Simulation summary

Q: What does DFT-r2SCAN give for AuF₄Mn (space group I4/mcm, tetragonal) (remark: another spin order may be lower)?
A: The magnetic moment is 4.00 μB/formula unit.

Task: estimate the AM05 result for CdFe₂Mn₂Ta (space group C2, monoclinic) (remark: another spin order may be lower).
Answer: total magnetic moment 4.57 μB/formula unit

Q: What does r²SCAN+U give for CsCu₂F₅ (space group P2₁/c, monoclinic)?
A: The total magnetic moment per formula unit is 0.00 μB.

Task: estimate the DFT-r2SCAN result for CePd2Ge2 (space group I4/mmm).
Answer: total magnetization per formula unit 0.00 μ_B

Q: What does DFT-HSE06 give for C₂O₅Sr (space group C2, monoclinic)?
A: The total magnetic moment is 0.00 μB per formula unit.

Task: estimate the DFT-r2SCAN result for CuFePt₆ (space group I4/mmm, tetragonal).
Answer: magnetic moment 0.00 μB/formula unit

Q: What does r²SCAN+rVV10 give for BiBrF₂ (space group Aem2, orthorhombic)?
A: The magnetic moment is 0.00 μB/formula unit.

Q: What does revTPSS give for CrN₂Ti (space group P4/mmm, tetragonal) (remark: other calculations of this phase find no net moment)?
A: The total spin moment per formula unit is 2.43 μB.

Q: What does DFT-r2SCAN give for GaMn (space group P2₁3, cubic) (remark: another spin order may be lower)?
A: The magnetic moment per formula unit is 3.18 μB.

Q: What does DFT-r2SCAN give for Al₄CoMn₄Ni₇ (space group P4̄3m, cubic) (remark: another spin order may be lower)?
A: The total magnetic moment is 19.89 μB/formula unit.

Task: estimate the r²SCAN+rVV10 result for titanium(IV) oxide-II.
Answer: total magnetization per formula unit 0.00 μ_B

Task: estimate the r²SCAN+rVV10 result for LiTaTe2 (space group P63/mmc).
Answer: net magnetic moment 0.00 μB/formula unit

Task: estimate the rev-vdW-DF2 result for SiSe (silicon monoselenide) (space group Cmcm, orthorhombic).
Answer: total spin moment per formula unit 0.00 μB

Task: estimate the r²SCAN+rVV10 result for CuAu-I ordered As₂GaIn (space group P4̄m2, tetragonal).
Answer: magnetic moment per formula unit 0.00 μB

Q: What does DFT-PBEsol give for FeNdSi₃ (space group Fmm2, orthorhombic) (remark: doubtful; another spin order may be lower)?
A: The total magnetization per formula unit is 3.09 μ_B.

Q: What does DFT-r2SCAN give for GeSi₃Ti₂ (space group C222₁, orthorhombic)?
A: The total spin moment per formula unit is 0.00 μB.